DFT results

Crystal; Space group; Method; Formation energy [eV/atom]
ZrFeIr4; I4/mmm; r2SCAN; -0.57